Calculated properties

Al (Fm3̄m) by r²SCAN => mean coefficient of linear thermal expansion at 100 K 8.6 ppm/°C, mean coefficient of linear thermal expansion at 200 K 15.0 ppm/°C, mean coefficient of linear thermal expansion at 300 K 17.0 ppm/°C, mean coefficient of linear thermal expansion at 400 K 17.9 ppm/°C, mean coefficient of linear thermal expansion at 500 K 18.3 ppm/°C, mean coefficient of linear thermal expansion at 700 K 18.8 ppm/°C; vs observed: linear thermal expansion coefficient 25 10⁻⁶/K (fcc, 293 K)
Sc₆MoO₁₂ (R3̄) by r²SCAN => mean coefficient of linear thermal expansion at 100 K 2.8 ppm/°C, mean coefficient of linear thermal expansion at 200 K 6.1 ppm/°C, mean coefficient of linear thermal expansion at 300 K 7.8 ppm/°C, mean coefficient of linear thermal expansion at 400 K 8.6 ppm/°C, mean coefficient of linear thermal expansion at 500 K 9.1 ppm/°C, mean coefficient of linear thermal expansion at 700 K 9.5 ppm/°C
white tin (Sn) by r²SCAN => mean coefficient of linear thermal expansion at 100 K 18.8 ppm/°C, mean coefficient of linear thermal expansion at 200 K 21.0 ppm/°C, mean coefficient of linear thermal expansion at 300 K 21.0 ppm/°C, mean coefficient of linear thermal expansion at 400 K 22.0 ppm/°C; vs observed: linear thermal expansion coefficient 23 10⁻⁶/K (body-centered tetragonal, 293 K)
rock-salt YN (Fm-3m) by r²SCAN => mean coefficient of linear thermal expansion at 100 K 4.1 ppm/°C, mean coefficient of linear thermal expansion at 200 K 7.2 ppm/°C, mean coefficient of linear thermal expansion at 300 K 8.5 ppm/°C, mean coefficient of linear thermal expansion at 400 K 9.0 ppm/°C, mean coefficient of linear thermal expansion at 500 K 9.3 ppm/°C, mean coefficient of linear thermal expansion at 700 K 9.6 ppm/°C
Sc₄Ir₇Si₆ (Im3̄m) by r²SCAN => mean coefficient of linear thermal expansion at 100 K 4.6 ppm/°C, mean coefficient of linear thermal expansion at 200 K 7.0 ppm/°C, mean coefficient of linear thermal expansion at 300 K 7.7 ppm/°C, mean coefficient of linear thermal expansion at 400 K 8.1 ppm/°C, mean coefficient of linear thermal expansion at 500 K 8.2 ppm/°C, mean coefficient of linear thermal expansion at 700 K 8.4 ppm/°C
AgCd2AlS4 (I-42m) by r²SCAN => mean coefficient of linear thermal expansion at 100 K 1.2 ppm/°C, mean coefficient of linear thermal expansion at 200 K 4.2 ppm/°C, mean coefficient of linear thermal expansion at 300 K 5.3 ppm/°C, mean coefficient of linear thermal expansion at 400 K 5.8 ppm/°C, mean coefficient of linear thermal expansion at 500 K 6.0 ppm/°C, mean coefficient of linear thermal expansion at 700 K 6.2 ppm/°C